Co0.65Cr0.23Hf0.12 metallic glass by r2SCAN (remark: a learned potential made the glass) -> phonon entropy Sph (T = 300 K) 3.81 k_B per atom, ZPE 34.0 meV/atom
amorphous Ge20In8Se72 by r2SCAN+rVV10 (remark: a learned potential made the glass) -> phonon entropy Sph (T = 300 K) 4.93 k_B per atom, ZPE 27.1 meV/atom
a-Ge–Te (10 at.% Ge and 90 at.% Te) by r2SCAN+rVV10 (remark: a learned potential made the glass) -> phonon entropy Sph (T = 300 K) 6.11 k_B per atom, ZPE 17.3 meV/atom
amorphous Zr56Ti23Al21 oxide by r2SCAN+rVV10 (remark: a learned potential made the glass) -> phonon entropy Sph (T = 300 K) 2.08 k_B per atom, ZPE 74.1 meV/atom
a-In0.95Si0.05O1.525 by r2SCAN+rVV10 (remark: a learned potential made the glass) -> phonon entropy Sph (T = 300 K) 2.66 k_B per atom, ZPE 62.2 meV/atom
a-Ga0.11Ge0.19Te0.58Se0.12 by r2SCAN+rVV10 (remark: a learned potential made the glass) -> phonon entropy Sph (T = 300 K) 5.47 k_B per atom, ZPE 21.8 meV/atom
a-Hf0.59Al0.29Zr0.12O1.855 by r2SCAN+rVV10 (remark: a learned potential made the glass) -> phonon entropy Sph (T = 300 K) 2.20 k_B per atom, ZPE 73.6 meV/atom
amorphous C84H16 at 2.822 g/cm³ by r2SCAN+rVV10 (remark: a learned potential made the glass; the glass is under strong stress) -> phonon entropy Sph (T = 300 K) 0.425 k_B per atom, ZPE 198 meV/atom
amorphous Zr51Si28Ti16P5 by r2SCAN (remark: a learned potential made the glass) -> phonon entropy Sph (T = 300 K) 3.57 k_B per atom, ZPE 38.0 meV/atom
amorphous Co82Zr18 by r2SCAN (remark: a learned potential made the glass) -> phonon entropy Sph (T = 300 K) 3.85 k_B per atom, ZPE 33.2 meV/atom
a-Ge0.4Zr0.4Hf0.2O2 by r2SCAN+rVV10 (remark: a learned potential made the glass) -> phonon entropy Sph (T = 300 K) 2.27 k_B per atom, ZPE 72.5 meV/atom
a-Zr–O (33.3 at.% Zr and 66.7 at.% O) by r2SCAN+rVV10 (remark: a learned potential made the glass) -> phonon entropy Sph (T = 300 K) 2.24 k_B per atom, ZPE 68.4 meV/atom